Computed values

IO2F (P212121), at 300 K
functional: r²SCAN+rVV10
phononic part of the thermal conductivity: 2.0 W/mK
lattice thermal conductivity κl in the absence of isotopic disorder: 2.0 W/mK
lattice thermal conductivity at a grain size of 100 nm: 1.7 W/mK
phonon thermal diffusivity Dph: 0.85 mm²/s
volumetric heat capacity at constant volume: 2.32 MJ/(m³ K)
heat-capacity-weighted anharmonic linewidth-to-frequency ratio in percent: 2.3

In2AlAs3 (I-4m2), indium self-interstitial, in the growth that favours it most
functional: r²SCAN+rVV10 with HSE06 band edges
E_form at the VBM (q = +1): 2.17 eV
E_form at the VBM (q = 0): 3.28 eV

perovskite NdVO3
functional: r²SCAN+U+rVV10
elastic shear modulus: 89 GPa
tensile modulus: 231 GPa

Rb4VTe4 (P42/nmc)
functional: r²SCAN+rVV10
E_hull: 2 meV per atom
atomisation energy per atom: 3.04 eV/atom
crystal density: 3.87 g/cm³
formation energy with SOC: -1.001 eV/atom

Zn(0001) on ZrC(110) (rock salt structure)
functional: r²SCAN+rVV10
interfacial spacing d: 2.14 Å

Cu (111) deposited on Sb2O3 (100)
functional: r²SCAN+rVV10
remark: this method failed a lab check: a work of adhesion's change between two substrates
W_sep: 0.51 J m-2
interfacial work of adhesion (bounded above by 2γ of the metal): 0.51 J m-2
contact angle: 137 deg

GaSb (110) [F-43m]/AlF3 (11-20) [R-3c]
functional: r²SCAN+rVV10
W_sep: 0.43 J m-2
shortest interatomic distance across the interface: 2.01 Å
potential step due to the interface dipole: -1.65 eV

NbMo2 (Cmcm)
functional: HISS+SOC
average DOS within approximately ±0.2 eV of the Fermi level: 0.357 states/eV per atom